Calculated properties

Compound & Symmetry & System & Method & Remark & Result \\
\hline
ML GaTe in contact with Sn(100) & - & - & r2SCAN+rVV10 & - & work of separation without relaxation 0.320 J m⁻²; vertical separation d_z at the interface 3.57 Å; WF of the contact 4.21 eV; vacuum level with the sheet relative to that without it -0.0537 eV \\
BiSF & P6₃/mmc & - & r2SCAN shifted to the HSE06 gap + SOC & - & long-wavelength refractive index 3.04; electronic dielectric constant 9.22; optical constant n at 589 nm 3.93; birefringence in the long-wavelength limit 0.547; birefringence at 589 nm 1.136; direct absorption edge (α = 1 μm⁻¹) 1.96 eV \\
Rb2TaSCl5 & I4mm & - & WC & doubtful: it includes the strain energy of another functional's geometry & formation energy -1.64 eV/atom \\
Be3Au on amorphous Al2O3 & - & - & r²SCAN & a learned potential made the glass; this method failed a lab check: effective work function on HfO₂ & effective work function 3.983 eV \\
PuO(PO₄) & Pnma & - & r2SCAN+U & - & theoretical energy gap 1.61 eV \\
TaNbMo₃ & C2/m & - & r²SCAN & - & reflectance at a wavelength of 450 nm 62 %; reflectance at a wavelength of 550 nm 59 %; reflectance at a wavelength of 633 nm 61 %; reflectance at a wavelength of 650 nm 62 % \\
AgAl8 & P-3m1 & spin-orbit: if heavy & linear response in r2SCAN & - & electron-phonon coupling parameter λ_el-ph 0.33 \\
CaCu₃Ga₂Sb₂O₁₂ & Pn3̄ & - & r2SCAN+U & - & μ_0M 0.17 T \\
PuBrCl & P3m1 & - & r2SCAN+rVV10 & - & average net Bader charge per Pu atom 1.46 e; average net Bader charge per Br atom -0.70 e; average net Bader charge per Cl atom -0.76 e \\
scheelite-type RbReO₄ & - & - & r2SCAN + SOC & - & SOC-induced valence-band spin splitting 0.00 meV; valence-band spin-splitting coefficient α 0.00 eV Å; spin-orbit-induced spin splitting in the conduction band 0.00 meV; k-linear conduction-band spin-splitting coefficient 0.00 eV Å \\
BaCu2O2 & I41/amd & interstitial H, in the growth that favours it most & r2SCAN with HSE06 band edges & - & energy of defect formation with the Fermi level at the gap centre 1.77 eV \\
YbIrF₇ & P2₁ & 193Ir Mössbauer resonance & r²SCAN & - & Ir isomer shift δ (vs. Ir metal) -1.75 mm/s \\
SrLa₂O₄ & Fd3̄m & conduction electrons & HSE06 + SOC & - & peak τ-scaled power factor σS²/τ at room temperature 6.9 ×10¹⁰ W/(m K² s); peak τ-scaled power factor σS²/τ at 600 K 23 ×10¹⁰ W/(m K² s); peak τ-scaled power factor σS²/τ at 900 K 44 ×10¹⁰ W/(m K² s) \\
Tb2PtAl6Si4 & R-3m & - & r²SCAN & - & mean Bader basin volume V_Bader of Tb 18.0 Å^3; mean Bader basin volume V_Bader of Pt 39.1 Å^3; mean Bader basin volume V_Bader of Al 7.6 Å^3; mean Bader basin volume V_Bader of Si 33.1 Å^3 \\
Hf₆FeBi₂ & P6̄2m & - & r²SCAN & - & Hf 5d partial density of states at the Fermi level per eV per Hf atom 0.64; Fe 3d partial density of states at the Fermi level per eV per Fe atom 0.95; Bi 6s partial density of states at the Fermi level per eV per Bi atom 0.004; Bi 6p partial density of states at the Fermi level per eV per Bi atom 0.051 \\
NbCo₄Cu & F4̄3m & Ir substitutional on Co, substituted fraction x = 1/16 & optB88-vdW & - & N(E) within ~0.4 eV of E_F 1.273 states/eV per atom; DOS spin polarization near E_F -45.18 %; total spin moment m_s of the cell 10.99 μB; maximum spin magnetic moment on a single atom 0.861 μB \\